Calculations on K2NbO6Sn in Fm-3m with PBEsol yield a volume of the conventional unit cell (40 atoms) of 527.7 Å³.

Calculations on NbO5Sb in P-1 with r2SCAN yield a volume of the conventional unit cell (Z = 2) of 166.3 Å³ and a volume per atom of 11.88 Å³.

Calculations on ClLiSeZn in R3m with PET-OMAD-S (machine-learned potential) yield a volume of the conventional unit cell (hexagonal axes) of 261.8 Å³ and a number of formula units Z of 3.

With r2SCAN, we obtain for CaGa6Pt in P4/mmm a volume of the conventional unit cell (8 atoms) of 150.2 Å³.

Calculations on ferroelectric NNaO2 with PBEsol yield a volume of the conventional unit cell of 106.1 Å³, a number of formula units Z of 2 and a volume per atom of 13.26 Å³.

Calculations on LaLu2NO2 in P-3m1 with PBEsol yield a volume of the conventional unit cell (6 atoms) of 83.46 Å³.

Calculations on SrTe in R3m with HSE06 yield a volume of the conventional unit cell (hexagonal axes) of 455.0 Å³, a number of formula units Z of 6 and a volume per atom of 37.91 Å³.

With MS2, we obtain for η-Ni3Ti in P6_3/mmc a volume of the conventional unit cell of 181.0 Å³, a number of formula units Z of 4 and a volume per atom of 11.31 Å³.

Calculations on HfSnZr in I4mm with PET-OMat-S (machine-learned potential) yield a volume of the conventional unit cell (Z = 2) of 134.1 Å³ and a volume per atom of 22.35 Å³.

Calculations on AsF6NO2 in C2/m with r²SCAN+rVV10 yield a volume of the conventional unit cell of 239.6 Å³ and a number of formula units Z of 2.

Calculations on LaPtInGa2 in F222 with MS-PBEl yield a volume of the conventional unit cell (Z = 4) of 414.4 Å³.

With HSE06, we obtain for Al2Ga3P4Sb in C2 a volume of the conventional unit cell of 438.7 Å³ and a number of formula units Z of 2.